{"compound": "Y3Ru2In", "space_group": "P4/mmm", "system": "+1% uniaxial strain along [100]", "method": "PBEsol+DMFT", "coefficient of the T-linear term in the electronic heat capacity [mJ/(mol K²)]": 7.944}
{"compound": "CeAuGe", "space_group": "#186", "method": "DFT-r2SCAN", "E_hull [meV per atom]": 0.0, "atomisation energy per atom [eV/atom]": 4.67, "electronic density of states at the Fermi level N(EF) [per eV per atom]": 0.08, "unrenormalized Sommerfeld coefficient γ0 [mJ/(mol K²)]": 0.60, "D_calc [g/cm3]": 9.77, "formation energy with SOC [eV/atom]": -0.923}
{"compound": "HfRh", "space_group": "#221", "method": "DFT-r2SCAN", "isochoric heat capacity CV at T = 50 K [J/(mol K)]": 27.4, "isochoric heat capacity CV at T = 100 K [J/(mol K)]": 41.8, "isochoric heat capacity CV at T = 200 K [J/(mol K)]": 47.6, "isochoric heat capacity CV at T = 298 K [J/(mol K)]": 48.8, "isochoric heat capacity CV at T = 600 K [J/(mol K)]": 49.6, "isochoric heat capacity CV at T = 1000 K [J/(mol K)]": 49.8}
{"compound": "pyrite-type silicon diarsenide (SiAs2)", "space_group": "#205", "method": "DFT-r2SCAN", "E_hull [meV per atom]": 146, "atomisation energy per atom [eV/atom]": 3.44, "electronic density of states at the Fermi level N(EF) [per eV per atom]": 0.15, "unrenormalized Sommerfeld coefficient γ0 [mJ/(mol K²)]": 1.05, "D_calc [g/cm3]": 5.32, "lab value": "SiAs2 (Pbam): density 4.3 g/cm³"}
{"compound": "HfIrPt", "space_group": "#63", "method": "DFT-r2SCAN", "E_hull [meV per atom]": 98, "atomisation energy per atom [eV/atom]": 7.34, "electronic density of states at the Fermi level N(EF) [per eV per atom]": 0.42, "unrenormalized Sommerfeld coefficient γ0 [mJ/(mol K²)]": 2.94, "D_calc [g/cm3]": 18.64, "formation energy with SOC [eV/atom]": -0.942}
{"compound": "Pd2AuSb", "space_group": "#225", "method": "DFT-r2SCAN", "E_hull [meV per atom]": 65, "atomisation energy per atom [eV/atom]": 3.81, "electronic density of states at the Fermi level N(EF) [per eV per atom]": 0.31, "unrenormalized Sommerfeld coefficient γ0 [mJ/(mol K²)]": 2.92, "D_calc [g/cm3]": 12.77, "formation energy with SOC [eV/atom]": -0.259}
{"compound": "Al3CrO6", "space_group": "R3", "method": "harmonic phonons (r2SCAN+U, with PBEsol+U's Born charges)", "ratio of upper to lower edge of the lowest phonon band gap (r2SCAN+U, 1 if no gap)": 1, "vibrational zero-point energy at the r2SCAN+U level [meV per atom]": 89.3, "vibrational contribution to the entropy at T = 298 K from r2SCAN with a Hubbard U correction [J/(mol K)]": 110, "CV at 298 K (harmonic, r²SCAN+U) [J/(mol K)]": 162}
{"compound": "La4FeRu3As4O4", "space_group": "P-4m2", "method": "DFT-r2SCAN", "E_hull [meV per atom]": 20, "atomisation energy per atom [eV/atom]": 5.94, "electronic density of states at the Fermi level N(EF) [per eV per atom]": 0.15, "unrenormalized Sommerfeld coefficient γ0 [mJ/(mol K²)]": 5.6, "D_calc [g/cm3]": 7.29}
{"compound": "SrCa3Au", "space_group": "#221", "method": "DFT-r2SCAN", "E_hull [meV per atom]": 38, "atomisation energy per atom [eV/atom]": 2.66, "electronic density of states at the Fermi level N(EF) [per eV per atom]": 0.55, "unrenormalized Sommerfeld coefficient γ0 [mJ/(mol K²)]": 6.45, "D_calc [g/cm3]": 3.35, "formation energy with SOC [eV/atom]": -0.375}
{"compound": "indium tellurate (In2TeO6)", "space_group": "#150", "method": "r2SCAN, quasi-harmonic to first order, at constant pressure, with the electrons' part, if any", "heat capacity at constant pressure at 300 K (r2SCAN) [J/(mol K)]": 169.2}
{"compound": "Sc5BeAl4", "space_group": "#123", "method": "DFT-r2SCAN", "E_hull [meV per atom]": 24, "atomisation energy per atom [eV/atom]": 4.23, "electronic density of states at the Fermi level N(EF) [per eV per atom]": 0.37, "unrenormalized Sommerfeld coefficient γ0 [mJ/(mol K²)]": 8.8, "D_calc [g/cm3]": 3.06}
{"compound": "BaSrPd4Sn2", "space_group": "#187", "method": "DFT-r2SCAN", "E_hull [meV per atom]": 19, "atomisation energy per atom [eV/atom]": 4.08, "electronic density of states at the Fermi level N(EF) [per eV per atom]": 0.56, "unrenormalized Sommerfeld coefficient γ0 [mJ/(mol K²)]": 10.56, "D_calc [g/cm3]": 7.38, "formation energy with SOC [eV/atom]": -0.728}
{"compound": "Fr2GdF6", "space_group": "#189", "method": "DFT-r2SCAN", "E_hull [meV per atom]": 62, "electronic density of states at the Fermi level N(EF) [per eV per atom]": 1.04, "unrenormalized Sommerfeld coefficient γ0 [mJ/(mol K²)]": 22.05, "D_calc [g/cm3]": 6.73}
{"compound": "Sr2TmTaO6", "space_group": "P21/c", "method": "harmonic phonons in HSE06 (as a correction to r2SCAN's)", "S_vib (298 K, HSE06) [J/(mol K)]": 241, "HSE06 harmonic constant-volume heat capacity CV at 298 K [J/(mol K)]": 204, "HSE06 ratio of the top to the bottom of the first phonon gap (1 if gapless)": 1.12, "highest Γ-point phonon frequency without LO-TO splitting (HSE06) [cm^-1]": 821, "HSE06 imaginary soft-mode frequency (most negative value, 0 if none) [cm^-1]": 0, "lowest HSE06 optical phonon frequency at Γ (negative if imaginary) [cm^-1]": 84}
{"compound": "SnV4S8", "space_group": "#216", "method": "DFT-r2SCAN", "isochoric heat capacity CV at T = 50 K [J/(mol K)]": 49, "isochoric heat capacity CV at T = 100 K [J/(mol K)]": 144, "isochoric heat capacity CV at T = 200 K [J/(mol K)]": 250, "isochoric heat capacity CV at T = 298 K [J/(mol K)]": 286, "isochoric heat capacity CV at T = 600 K [J/(mol K)]": 315, "isochoric heat capacity CV at T = 1000 K [J/(mol K)]": 321}
{"compound": "BiTiF7", "space_group": "#4", "method": "a learned potential, harmonic, at constant volume, on a structure that the potential relaxed and DFT didn't", "harmonic heat capacity at 298 K by a learned potential [J/(mol K)]": 189.0}
{"compound": "Y5ScAg4", "space_group": "#123", "method": "DFT-r2SCAN", "E_hull [meV per atom]": 24, "atomisation energy per atom [eV/atom]": 3.85, "electronic density of states at the Fermi level N(EF) [per eV per atom]": 0.72, "unrenormalized Sommerfeld coefficient γ0 [mJ/(mol K²)]": 17.0, "D_calc [g/cm3]": 6.10}
{"compound": "In3Ga12Sn", "space_group": "#123", "method": "DFT-r2SCAN", "E_hull [meV per atom]": 149, "atomisation energy per atom [eV/atom]": 2.63, "electronic density of states at the Fermi level N(EF) [per eV per atom]": 0.40, "unrenormalized Sommerfeld coefficient γ0 [mJ/(mol K²)]": 15.0, "D_calc [g/cm3]": 6.59, "formation energy with SOC [eV/atom]": 0.150}
{"compound": "Ni2Co7", "space_group": "Immm", "method": "PBEsol+DMFT", "coefficient of the T-linear term in the electronic heat capacity [mJ/(mol K²)]": 141.57}
{"compound": "NbMnFeSn", "space_group": "#216", "method": "DFT-r2SCAN", "E_hull [meV per atom]": 110, "atomisation energy per atom [eV/atom]": 4.40, "electronic density of states at the Fermi level N(EF) [per eV per atom]": 0.38, "unrenormalized Sommerfeld coefficient γ0 [mJ/(mol K²)]": 3.56, "D_calc [g/cm3]": 8.64, "formation energy with SOC [eV/atom]": -0.003}
{"compound": "Ti5Sb3S", "space_group": "P63/mcm", "method": "DFT-r2SCAN", "E_hull [meV per atom]": 49, "atomisation energy per atom [eV/atom]": 4.57, "electronic density of states at the Fermi level N(EF) [per eV per atom]": 0.65, "unrenormalized Sommerfeld coefficient γ0 [mJ/(mol K²)]": 13.77, "D_calc [g/cm3]": 6.59, "formation energy with SOC [eV/atom]": -0.785}
{"compound": "Ru2PtCuAl2(010)", "space_group": "#65", "system": "12.6 Å slab", "method": "PBEsol+DMFT", "coefficient of the T-linear term in the electronic heat capacity [mJ/(mol K²)]": 14.832}
{"compound": "Ca2Pt3Sn5", "space_group": "Cmc21", "method": "DFT-r2SCAN", "E_hull [meV per atom]": 0.0, "atomisation energy per atom [eV/atom]": 4.52, "electronic density of states at the Fermi level N(EF) [per eV per atom]": 0.25, "unrenormalized Sommerfeld coefficient γ0 [mJ/(mol K²)]": 5.8, "D_calc [g/cm3]": 9.49, "formation energy with SOC [eV/atom]": -0.755}
{"compound": "Y6Ge2SiSe3", "space_group": "#12", "method": "r2SCAN+rVV10", "E_hull [meV per atom]": 24, "atomisation energy per atom [eV/atom]": 5.53, "electronic density of states at the Fermi level N(EF) [per eV per atom]": 0.14, "unrenormalized Sommerfeld coefficient γ0 [mJ/(mol K²)]": 4.1, "D_calc [g/cm3]": 5.28}
{"compound": "melt-quenched amorphous AsTeS (atomic ratio As:Te:S = 5:50:45)", "method": "r2SCAN+rVV10", "remark": "a learned potential made the glass", "vibrational entropy S_vib at 300 K [k_B per atom]": 5.11, "vibrational zero-point energy [meV per atom]": 27.6}
{"compound": "a-MoWB (atomic ratio Mo:W:B = 54:6:40)", "method": "DFT-r2SCAN", "remark": "a learned potential made the glass", "vibrational entropy S_vib at 300 K [k_B per atom]": 2.68, "vibrational zero-point energy [meV per atom]": 60.7}
{"compound": "MgZr5Ru6", "space_group": "#71", "method": "r2SCAN, harmonic, at constant volume", "isochoric heat capacity at 298 K from r2SCAN harmonic lattice dynamics [J/(mol K)]": 280}
{"compound": "PdSnTe3", "space_group": "#166", "method": "r2SCAN+rVV10, harmonic", "upper-to-lower edge frequency ratio of the lowest phonon band gap (r2SCAN, 1 if no gap)": 1.05, "r2SCAN zero-point vibrational energy [meV per atom]": 19.9, "vibrational contribution to the entropy at 298 K using the r²SCAN functional [J/(mol K)]": 222.0}
{"compound": "SrAu11Zn", "space_group": "#12", "method": "DFT-r2SCAN", "E_hull [meV per atom]": 9, "atomisation energy per atom [eV/atom]": 3.41, "electronic density of states at the Fermi level N(EF) [per eV per atom]": 0.27, "unrenormalized Sommerfeld coefficient γ0 [mJ/(mol K²)]": 8.3, "D_calc [g/cm3]": 15.61, "formation energy with SOC [eV/atom]": -0.259}
{"compound": "CoMnWO6", "space_group": "#163", "method": "r2SCAN+U", "vib. entropy (50 K) [J/(mol K)]": 9.0, "vib. entropy (100 K) [J/(mol K)]": 34.2, "vib. entropy (200 K) [J/(mol K)]": 96.3, "vib. entropy (298 K) [J/(mol K)]": 153.9, "vib. entropy (600 K) [J/(mol K)]": 284.4, "vib. entropy (1000 K) [J/(mol K)]": 393.3}
{"compound": "AgZn2GaO4", "space_group": "I-42m", "method": "DFT-r2SCAN", "isochoric heat capacity CV at T = 50 K [J/(mol K)]": 41.6, "isochoric heat capacity CV at T = 100 K [J/(mol K)]": 80.0, "isochoric heat capacity CV at T = 200 K [J/(mol K)]": 132.8, "isochoric heat capacity CV at T = 298 K [J/(mol K)]": 160.8, "isochoric heat capacity CV at T = 600 K [J/(mol K)]": 188.0, "isochoric heat capacity CV at T = 1000 K [J/(mol K)]": 195.2}
{"compound": "CuAl2-type Ta2Ni", "method": "PBEsol+DMFT", "coefficient of the T-linear term in the electronic heat capacity [mJ/(mol K²)]": 7.938}